First-principles data

Al-doped 4H-SiC (10^20.1 cm⁻³) grown at 2100 °C with an anion share of 1 by our DFT code (r2SCAN) -> base-10 logarithm of the hole concentration per cm³ 19.57, decimal logarithm of the compensation charge density in cm⁻³ 15.38, supersaturation of the dopant -0.485 eV
CuI grown at 290 °C (anion share 0.85) with Se at a doping level of 10^15 cm⁻³ by VASP (PBEsol with hybrid band edges) -> base-10 logarithm of the hole concentration per cm³ 19.10, decimal logarithm of the compensation charge density in cm⁻³ 17.45
Al-doped 4H-SiC (10^19.95 cm⁻³) grown at 1900 °C with an anion share of 1 by VASP (PBEsol with hybrid band edges) -> base-10 logarithm of the hole concentration per cm³ 17.51, acceptor level measured from the valence-band edge 0.354 eV, supersaturation of the dopant -0.0111 eV
GaSe, doped with 10^17.6 cm⁻³ Zn, grown at 800 °C with anion share 0.75 by our DFT code (r2SCAN) -> base-10 logarithm of the hole concentration per cm³ 17.01, supersaturation of the dopant -0.342 eV
ZnTe grown in a hydrogen ambient (10^0 bar, 1000 °C, anion share 0.25) with As at a doping level of 10^19.7 cm⁻³ and given a post-growth anneal at 700 °C by VASP (PBEsol with hybrid band edges) -> base-10 logarithm of the hole concentration per cm³ 19.65, decimal logarithm of the compensation charge density in cm⁻³ 18.73, supersaturation of the dopant 0.0771 eV
SnS grown at 300 °C (anion share 1) with Tl at a doping level of 10^18.8 cm⁻³ by VASP (PBEsol with hybrid band edges) -> base-10 logarithm of the hole concentration per cm³ 18.81, acceptor level measured from the valence-band edge 0.00175 eV, log10 of the solid solubility limit in atoms/cm³ 19.97, supersaturation of the dopant -0.299 eV
GaP alloyed with 10% GaAs, co-doped with 10^19.6 cm⁻³ Be and 10^19.5 cm⁻³ Te and grown at 1000 °C with an anion share of 0.45 by VASP (PBEsol with hybrid band edges) -> base-10 logarithm of the hole concentration per cm³ 18.90, log10 of the solid solubility limit in atoms/cm³ 20.26, supersaturation of the dopant -0.274 eV
GaSb grown in a hydrogen ambient (10^−1 bar, 700 °C, anion share 0.95) with Zn at a doping level of 10^20.02 cm⁻³ and given a post-growth anneal at 400 °C by VASP (PBEsol with hybrid band edges) -> base-10 logarithm of the hole concentration per cm³ 20.02, acceptor level measured from the valence-band edge 0.0107 eV, supersaturation of the dopant -0.288 eV
SnSe grown at 700 °C (anion share 1) with Na at a doping level of 10^19.83 cm⁻³ by VASP (PBEsol with hybrid band edges) -> base-10 logarithm of the hole concentration per cm³ 19.94, acceptor level measured from the valence-band edge 0.00163 eV, decimal logarithm of the compensation charge density in cm⁻³ 16.23, log10 of the solid solubility limit in atoms/cm³ 20.44, supersaturation of the dopant -0.259 eV
gallium-doped germanium grown at 900 °C with a dopant concentration of 10^19.3 cm⁻³ by VASP (PBEsol with hybrid band edges) -> base-10 logarithm of the hole concentration per cm³ 19.30, supersaturation of the dopant -0.802 eV